1. Ti2Pt2InSb (space group I-42d), -1.2% biaxial strain in the (001) plane: MACE-MPA-0 (machine-learned potential) strain energy 3.134 meV atom⁻¹, average of the two in-plane principal stresses (tension taken as positive) -2.085 GPa
2. Ga4AlP2As3 (space group R3m): PBEsol softest optical mode frequency at q = 0 (negative if unstable) 45.10 cm⁻¹, average lattice thermal conductivity at room temperature 27.51 W/m-K, lattice contribution to the thermal conductivity normal to the c axis at room temperature 31.74 W/m-K, directionally averaged lattice thermal conductivity at room temperature without isotope scattering 27.99 W/m-K